Simulation summary

amorphous Si58Al33Ti9 oxide by r2SCAN+rVV10 (remark: a learned potential made the glass) → Cahill minimum lattice thermal conductivity at 300 K 1.1 W m-1 K-1, Cahill–Pohl κ_min(T → ∞) 1.3 W m-1 K-1, longitudinal wave velocity 6.06 km s⁻¹, transverse sound velocity 3.54 km s⁻¹